Simulation summary

GeSiS3 (P21/c), N on S's site, site 4e at 0.22 0.53 0.44, in the growth that favours it most by r2SCAN+rVV10 with HSE06 band edges → energy of formation for net charge +1 with the electron chemical potential at the VBM 1.83 eV, energy of formation for net charge 0 with the electron chemical potential at the VBM 1.90 eV, energy of formation for net charge -1 with the electron chemical potential at the VBM 2.89 eV